Computed values

[r²SCAN+U] Mg2FeSbO6 [R3]: average electron effective mass = 6.50 m0
[r²SCAN+U+rVV10 shifted to the HSE06 gap] I8 Na6 V1 [Fm-3m, cubic]: static refractive index n(0) = 1.84, high-frequency dielectric constant ε∞ = 3.39, optical constant n at 589 nm = 1.88, Vd = 29, lowest photon energy with direct absorption coefficient α_dir ≥ 1 μm⁻¹ = 4.86 eV, calculated optical absorption onset relative to Eg = 0.82 eV
[r2SCAN] Ga3 Pt1 Sr2 [Fmmm, orthorhombic]: number of 5d electrons per platinum atom in filled states = 9.2, platinum 5d band centre (filled states only, Fermi level at zero) = -3.01 eV, number of 4s electrons per gallium atom in filled states = 1.3, gallium 4s band centre (filled states only, Fermi level at zero) = -6.32 eV, number of 4p electrons per gallium atom in filled states = 2.5, gallium 4p band centre (filled states only, Fermi level at zero) = -2.23 eV
[r2SCAN] NaBa3TaO6 [R-3c], at 300 K: 3rd-order/2nd-order force ratio in percent for thermal displacements with classical statistics = 18, four-phonon percentage of the total scattering rate of heat-carrying phonons = 6, percent of lattice heat conduction due to interband phonon tunneling = 10